DFT results

Q: What does r2SCAN+rVV10 give for tetragonal Cu1 Nb2 O6 (P42/mnm, tetragonal)?
A: The total spin moment per formula unit is 1.00 μB.

Task: estimate the r2SCAN meta-GGA result for Ti3Pt3BeSb2 (P3m1).
Answer: total magnetization per formula unit 0.00 μ_B